calcium iridium indium oxide (Ca₂IrInO₆) (space group No. 12) was studied in PBEsol, where its volume of the conventional unit cell equals 247.2 Å³ and its number of atoms in the cell equals 20.

Within r2SCAN, Cd3Y4Ag (space group P4/mmm) is found to have a unit cell volume of 203.9 Å³, a number of formula units Z of 1 and a volume per atom of 25.49 Å³.